DFT results

DFT (r2SCAN) gives Hg2 K6 O1 (Fm3̄m, No. 225) an E above hull of 38 meV/atom, an E_coh per atom of 1.45 eV per atom, an electronic density of states at the Fermi level N(E_F) of 0.59 per eV per atom, a bare electronic specific heat coefficient γ of 12.51 mJ/(mol K²), a ρ of 3.07 g/cm3 and a formation energy with SOC of -0.491 eV per atom.

DFT (r2SCAN) gives Ca5 Ge3 O1 (I4/mcm, No. 140) an E above hull of 99 meV/atom, an E_coh per atom of 3.97 eV per atom, an electronic density of states at the Fermi level N(E_F) of 0.10 per eV per atom, a bare electronic specific heat coefficient γ of 2.16 mJ/(mol K²) and a ρ of 3.28 g/cm3.

PBEsol+DMFT gives Al1 Co1 Ir1 Zr1 (F4̄3m, No. 216) (under biaxial strain of +1.2% in the (001) plane) an electronic heat capacity coefficient of 20.204 mJ/(mol K²).

PBEsol+DMFT gives S4 Sn1 V1 (R3m, No. 160) an electronic heat capacity coefficient of 22.116 mJ/(mol K²).

DFT (r2SCAN) predicts that Ag2 Ba2 In1 (C2/m, No. 12) has an E above hull of 64 meV/atom, an E_coh per atom of 2.79 eV per atom, an electronic density of states at the Fermi level N(E_F) of 0.53 per eV per atom, a bare electronic specific heat coefficient γ of 6.20 mJ/(mol K²) and a ρ of 6.08 g/cm3.

DFT (r2SCAN) predicts that dravite (NaMg₃Al₆Si₆O₁₈(BO₃)₃(OH)₄) has a vibrational contribution to the entropy at 50 K of 16 J/(mol K), a vibrational contribution to the entropy at 100 K of 97 J/(mol K), a vibrational contribution to the entropy at 200 K of 362 J/(mol K), a vibrational contribution to the entropy at 298 K of 637 J/(mol K), a vibrational contribution to the entropy at 600 K of 1318 J/(mol K) and a vibrational contribution to the entropy at 1000 K of 1922 J/(mol K).

DFT (r2SCAN) predicts that Sc2Ni6Ga (C2/m) has an E above hull of 50 meV/atom, an E_coh per atom of 4.72 eV per atom, an electronic density of states at the Fermi level N(E_F) of 0.62 per eV per atom, a bare electronic specific heat coefficient γ of 13.05 mJ/(mol K²) and a ρ of 7.14 g/cm3.

DFT (r2SCAN) gives EuPt2H6 (P4/mmm) an E above hull of 61 meV/atom, an E_coh per atom of 3.44 eV per atom, an electronic density of states at the Fermi level N(E_F) of 0.27 per eV per atom, a bare electronic specific heat coefficient γ of 5.76 mJ/(mol K²), a ρ of 9.57 g/cm3 and a formation energy with SOC of -0.368 eV per atom.

r2SCAN+rVV10, harmonic, at constant volume predicts that As1 Au1 Sb1 (P2₁3, No. 198) has a harmonic vibrational heat capacity at 298 K calculated with r2SCAN of 72.3 J/(mol K).

PBEsol with spin–orbit coupling gives hcp Re (P6₃/mmc, No. 194) a Δ_SC of 0.25 meV, a relative spread of the superconducting gap of 38 %, a London penetration depth λ_L of 38 nm, a coherence length of 330 nm, an electronic heat capacity coefficient renormalised by electron-phonon coupling of 2.3 mJ/(K² mol of formula units) and a spin-summed Fermi-level DOS of 0.65 per eV per atom. Measurements on it find a Sommerfeld coefficient of 2.35 mJ/(mol K²) (hcp).

r2SCAN+rVV10 gives Pa1 Te8 Tl4 Y3 (R3̄m, No. 166) an E above hull of 26 meV/atom, an E_coh per atom of 4.19 eV per atom, an electronic density of states at the Fermi level N(E_F) of 0.18 per eV per atom, a bare electronic specific heat coefficient γ of 6.7 mJ/(mol K²), a ρ of 7.05 g/cm3 and a formation energy with SOC of -1.062 eV per atom.

PBEsol+DMFT predicts that Cu4 Mn1 S5 (I4̄, No. 82) (+2% equibiaxial strain in (001), other strain components zero) has an electronic heat capacity coefficient of 25.97 mJ/(mol K²).

PET-MAD, harmonic, at constant volume, on a structure that the potential relaxed and DFT didn't gives Au2 Ir2 Te5 (Pm, No. 6) a harmonic heat capacity at 298 K by a learned potential of 217.8 J/(mol K).

PBEsol+DMFT gives Mg1 Ni3 S4 (P4̄3m, No. 215) an electronic heat capacity coefficient of 22.744 mJ/(mol K²).

DFT (r2SCAN) gives Ca2 Cu2 La1 Si4 Zn2 (Immm, No. 71) an E above hull of 57 meV/atom, an E_coh per atom of 3.92 eV per atom, an electronic density of states at the Fermi level N(E_F) of 0.31 per eV per atom, a bare electronic specific heat coefficient γ of 8.0 mJ/(mol K²) and a ρ of 4.61 g/cm3.

r2SCAN+rVV10 predicts that amorphous zirconium aluminum titanium oxide (Al/(Zr+Al+Ti) = 0.12, Ti/(Zr+Al+Ti) = 0.11) (remark: a learned potential made the glass) has a lattice vibrational entropy at 300 K of 2.16 k_B per atom and a zero point energy E_ZP of 71.3 meV/atom.

DFT (r2SCAN) gives Ag8 Al1 In2 (C2/m, No. 12) an E above hull of 38 meV/atom, an E_coh per atom of 2.87 eV per atom, an electronic density of states at the Fermi level N(E_F) of 0.25 per eV per atom, a bare electronic specific heat coefficient γ of 6.6 mJ/(mol K²) and a ρ of 9.15 g/cm3.

harmonic phonons in HSE06 (as a correction to r2SCAN's) gives ordered CdSe₀.₅S₀.₅ (P4̄m2, No. 115) a vibrational contribution to the entropy at T = 298 K at the HSE06 level of 78.6 J/(mol K), a C_V (298 K, harmonic, HSE06) of 47.2 J/(mol K), an upper-to-lower edge frequency ratio of the lowest phonon band gap (HSE06, 1 if no gap) of 1.19, a highest Γ-point phonon frequency without LO-TO splitting (HSE06) of 249 cm⁻¹, a HSE06 most negative phonon frequency (0 if no imaginary modes) of 0 cm⁻¹ and a lowest ω_opt(Γ) from HSE06 (< 0 if imaginary) of 52 cm⁻¹.

PBEsol+DMFT predicts that As1 La2 N2 Ni4 P1 (Amm2, No. 38) has an electronic heat capacity coefficient of 20.49 mJ/(mol K²).

DFT (r2SCAN) predicts that Ti1 Zr2 (Pnma, No. 62) has an E above hull of 57 meV/atom, an E_coh per atom of 5.30 eV per atom, an electronic density of states at the Fermi level N(E_F) of 0.96 per eV per atom, a bare electronic specific heat coefficient γ of 6.81 mJ/(mol K²) and a ρ of 5.93 g/cm3.

PBEsol, harmonic predicts that Be1 Co1 (Pm3̄m, No. 221) has a ratio of upper to lower edge frequency of the lowest phonon band gap (PBEsol, 1 if no gap) of 1.76, a PBEsol zero-point energy of 66.7 meV/atom, a S_vib (298 K, PBEsol) of 36.0 J/(mol K) and a harmonic volumetric specific heat at 298 K calculated with PBEsol of 3.752 MJ/(m³·K).

PBEsol+DMFT predicts that Ir7 Ru1 (Fm3̄m, No. 225) has an electronic heat capacity coefficient of 16.736 mJ/(mol K²).

r2SCAN+U predicts that TlMn(PO4)2 (R-3) has an E above hull of 96 meV/atom, an electronic density of states at the Fermi level N(E_F) of 0.26 per eV per atom, a bare electronic specific heat coefficient γ of 7.4 mJ/(mol K²), a ρ of 5.26 g/cm3 and a formation energy with SOC of -1.990 eV per atom.

DFT (r2SCAN) predicts that Cu2 Sc1 Y1 (P4/mmm, No. 123) has an E above hull of 18 meV/atom, an E_coh per atom of 4.22 eV per atom, an electronic density of states at the Fermi level N(E_F) of 0.60 per eV per atom, a bare electronic specific heat coefficient γ of 5.60 mJ/(mol K²) and a ρ of 5.77 g/cm3.

DFT (r2SCAN) gives Au1 Sc3 Zn2 (P3̄m1, No. 164) an E above hull of 5 meV/atom, an E_coh per atom of 3.64 eV per atom, an electronic density of states at the Fermi level N(E_F) of 0.63 per eV per atom, a bare electronic specific heat coefficient γ of 8.94 mJ/(mol K²), a ρ of 6.82 g/cm3 and a formation energy with SOC of -0.581 eV per atom.

DFT (r2SCAN) predicts that Mo2 Ta1 Ti1 (F4̄3m, No. 216) has a lowest optical phonon frequency at Γ (imaginary shown as negative) of 160.2 cm⁻¹, an orientation-averaged linear thermal expansion coefficient α_L(300 K) of 6.737 ppm/K, a Grüneisen γ(300 K) of 1.726, a constant-pressure heat capacity (Cp) at 300 K of 97.68 J/(mol K) and a S at 298.15 K of 129.36 J/(mol K).

DFT (r2SCAN) gives Cd2 Ce1 (P6/mmm, No. 191) an E above hull of 0.0 meV/atom, an E_coh per atom of 2.39 eV per atom, an electronic density of states at the Fermi level N(E_F) of 0.62 per eV per atom, a bare electronic specific heat coefficient γ of 4.41 mJ/(mol K²) and a ρ of 7.92 g/cm3.

DFT (r2SCAN) gives Zn (R3̄m, No. 166) an E above hull of 7 meV/atom, an E_coh per atom of 1.46 eV per atom, an electronic density of states at the Fermi level N(E_F) of 0.19 per eV per atom, a bare electronic specific heat coefficient γ of 0.44 mJ/(mol K²) and a ρ of 7.44 g/cm3. Experiment gives Zn (P63/mmc) a Sommerfeld coefficient of 0.627 mJ/(mol K²). Experiment gives Zn (hcp, P63/mmc) a density of 7133 kg/m³ (298 K). Experiment gives Zn (phase not stated) a cohesive energy of 31.4 kcal/mol (latent heat of vaporization).

PBEsol+DMFT predicts that Co7 Rh1 (Imm2, No. 44) has an electronic heat capacity coefficient of 104.40 mJ/(mol K²).

DFT (r2SCAN) predicts that Li1 O6 Sr3 Ta1 (R3̄c, No. 167) has a vibrational contribution to the entropy at 50 K of 23 J/(mol K), a vibrational contribution to the entropy at 100 K of 81 J/(mol K), a vibrational contribution to the entropy at 200 K of 190 J/(mol K), a vibrational contribution to the entropy at 298 K of 275 J/(mol K), a vibrational contribution to the entropy at 600 K of 448 J/(mol K) and a vibrational contribution to the entropy at 1000 K of 584 J/(mol K).

PET-OMAD-S (machine-learned potential) gives Sr2OTe (P4/nmm) a S at 298.15 K of 149.12 J/(mol K).

DFT (r2SCAN) gives Fe1 In1 Mn7 Nb3 (P3m1, No. 156) an E_coh per atom of 4.09 eV per atom, an electronic density of states at the Fermi level N(E_F) of 0.79 per eV per atom, a bare electronic specific heat coefficient γ of 22.3 mJ/(mol K²) and a ρ of 8.00 g/cm3.